Calculated properties

When trigonal GaLaMg₂MnP₄ (space group #156) is calculated with r²SCAN+rVV10, the unit cell volume is 1508 Å³ and the number of formula units Z is 8.

When rhombohedral ClNTh (space group #166) is calculated with r²SCAN+rVV10, the unit-cell volume (hexagonal axes, Z = 6) is 396.2 Å³.

When Ti6C3O2 (space group C2/m) is calculated with MACE-MPA-0 (machine-learned potential), the cell volume V is 241.4 Å³ and the number of atoms in the cell is 22.

We ran r2SCAN on orthorhombic AgSi₃Th₂ (space group #44) and found that its unit cell volume is 256.7 Å³, its number of atoms in the cell is 12 and its volume per atom is 21.39 Å³.

We ran PBE on NaCl-type CeO and found that its cell volume is 124.8 Å³ and its number of atoms in the cell is 8.

We ran r2SCAN on orthorhombic HfLiS₄Sn (space group #74) and found that its unit cell volume is 622.7 Å³ and its number of formula units Z is 4.

We ran PBEsol on CaTi2WO8 (space group C2/m) and found that its conventional cell volume is 286.8 Å³ and its number of atoms in the cell is 24.

When orthorhombic NbPt₂ (space group #71) is calculated with r2SCAN, the unit cell volume (Z = 2) is 94.93 Å³.

We ran r2SCAN on rhombohedral As₂NaSbZn₄ (space group #166) and found that its unit cell volume (hexagonal axes) is 520.1 Å³ and its number of formula units Z is 3.

When monoclinic Mg₅S₃SeTe (space group #8) is calculated with r2SCAN, the cell volume V is 397.5 Å³, the number of formula units Z is 2 and the volume per atom is 19.87 Å³.

When hexagonal AsMn₃ (space group #182) is calculated with r2SCAN (remark: not the ground state; doubtful), the volume of the unit cell (Z = 2) is 150.9 Å³.

When Mg2VSbO6 (space group R3) is calculated with r²SCAN+U, the unit-cell volume (hexagonal axes) is 316.5 Å³ and the number of atoms in the cell is 30.